Compound	Space group	Method	Volume [Å3/atom]
Ba<sub>3</sub>Sr<sub>2</sub>CaO<sub>6</sub>	P-62m	PBEsol	18